Computed values

Calculations on Sc2ZrNiAg2Al3 [Amm2] with r²SCAN yield a quadrupole coupling size (Zr) of 5.50 MHz, a highest NQR line (Zr) of 1.64 MHz, a field gradient Vzz (Ni) of -2.31 ×10²¹ V/m², a field gradient's asymmetry (Ni) of 0.26, a quadrupole coupling size (Ni) of 9.06 MHz and a highest NQR line (Ni) of 4.58 MHz.
With r²SCAN, we obtain for La2CCl [R-3m] a shear modulus of 34 GPa and a Young's modulus of 88 GPa.
With PBEsol, we obtain for the Mg-Sc-Hf-Ti compound Mg$_{3}$Sc$_{6}$HfTi$_{2}$ [Cmmm] (remark: doubtful: it relaxed to a cell whose proportions differ from the given one's by over 8%) a density of states within about 0.4 eV of the Fermi level of 1.128 states/eV per atom, a shear modulus (Hill average) of 33.70 GPa, a Young's modulus (Hill average) of 85.43 GPa, a highest zone-centre vibration of the computed cell of 248.4 cm⁻¹, an energy of mixing from MgSc2Hf and MgSc2Ti in the P4/mmm structure of 5.157 meV/atom and a Poisson's ratio (Hill average) of 0.267.
Calculations on Cd$_{4}$K$_{2}$RbCsAs$_{4}$ [C2/m] (+2.4% uniaxial strain along [001]) with PBEsol yield a lowest optical phonon at the zone centre (negative if imaginary) of 35.92 cm⁻¹.